We ran r2SCAN+rVV10 on Tl₂TeSe₃ (space group C2/c) and found that its volume is 29.5 Å³ per atom.
We ran r2SCAN+rVV10 on lead bromide iodide (space group Pnma) and found that its volume is 33.6 Å³ per atom.
When ScPd2B (space group P6222) is calculated with r²SCAN, the volume is 14.9 Å³ per atom.
When TiCo₂NiAl₂ (space group Amm2) is calculated with r²SCAN, the volume is 12.0 Å³ per atom.